Calculated properties

BaSr2MgSi2O8 in P-3m1, (10-10) surface, ending in half a plane of BaMg over 2 O and SrSiO2 / r²SCAN / E_SS − E_V (filled surface states): 0.18 eV / scalar surface stress ½ Tr f (positive if tensile): -0.3 N/m